1. MgTe4Y2 in Fd-3m, No. 227: r²SCAN, quasi-harmonic to first order, at constant pressure, with the electrons' part, if any heat capacity at constant pressure at 300 K (r2SCAN) 170.1 J/(mol K)
2. CuS4W in P2/c, No. 13: PBEsol+DMFT electronic specific heat coefficient C_el/T 7.902 mJ/(mol K²)
3. VHf2SeS5 in Cm: PBEsol+DMFT electronic specific heat coefficient C_el/T 44.028 mJ/(mol K²)
4. F6ScW in R-3, No. 148: r²SCAN+U 50 K vibrational entropy 19.2 J/(mol K), 100 K vibrational entropy 62.4 J/(mol K), 200 K vibrational entropy 142.4 J/(mol K), 298 K vibrational entropy 204.8 J/(mol K), 600 K vibrational entropy 331.2 J/(mol K), 1000 K vibrational entropy 429.6 J/(mol K)
5. Br2Yb in Pbcn, No. 60: r²SCAN+rVV10 molar heat capacity at constant volume at 50 K 43.5 J/(mol K), molar heat capacity at constant volume at 100 K 63.3 J/(mol K), molar heat capacity at constant volume at 200 K 71.7 J/(mol K), molar heat capacity at constant volume at 298 K 73.2 J/(mol K), molar heat capacity at constant volume at 600 K 74.4 J/(mol K), molar heat capacity at constant volume at 1000 K 74.7 J/(mol K)
6. Ca2Rh5GeSi2 in P4/mbm: r2SCAN meta-GGA convex hull distance ΔE_hull 79 meV atom⁻¹, cohesive energy 5.27 eV/atom, Fermi-level density of states 0.23 per eV per atom, Sommerfeld parameter γ from the bare DOS at E_F 5.5 mJ/(mol K²), density 7.60 g/cm³
7. Ni2Pd in P-3m1, No. 164, +1.5% (0001) biaxial strain, out-of-plane dimension fixed: PBEsol+DMFT electronic specific heat coefficient C_el/T 86.10 mJ/(mol K²)
8. AgBa4CuIn2O8 in I4/mmm, No. 139: PBEsol+DMFT electronic specific heat coefficient C_el/T 20.02 mJ/(mol K²)
9. Sc2(CN2)3 in R-3c: a learned potential, harmonic, on a structure that the potential relaxed and DFT didn't upper edge divided by lower edge of the lowest-frequency gap in the phonon spectrum computed with a machine-learning force field (1 without a gap) 1.04, MLIP zero-point energy E_ZPE 113.4 meV atom⁻¹, harmonic lattice entropy at 298 K from ML force field phonons 168 J/(mol K)
10. Au8In2Mg in Immm, No. 71: r2SCAN meta-GGA convex hull distance ΔE_hull 13 meV atom⁻¹, cohesive energy 3.32 eV/atom, Fermi-level density of states 0.31 per eV per atom, Sommerfeld parameter γ from the bare DOS at E_F 8.0 mJ/(mol K²), density 14.61 g/cm³, formation energy E_f calculated with spin–orbit coupling (SOC) -0.247 eV/atom
11. Cd2MgPd5 in I4/mmm, No. 139: PBEsol+DMFT electronic specific heat coefficient C_el/T 3.552 mJ/(mol K²)
12. FeRh3Ga2 in P-3m1: r2SCAN meta-GGA convex hull distance ΔE_hull 1 meV atom⁻¹, cohesive energy 5.05 eV/atom, Fermi-level density of states 0.54 per eV per atom, Sommerfeld parameter γ from the bare DOS at E_F 7.62 mJ/(mol K²), density 10.38 g/cm³